DFT results

- EuCaP2O7 [P-1, triclinic]: r²SCAN shifted to the HSE06 gap n(0) 1.66, clamped-ion dielectric permittivity ε(∞) 2.74, real part of the complex refractive index at 589 nm 1.67, Δn (long-wavelength limit) 0.019, Δn(589 nm) 0.023, V-number 42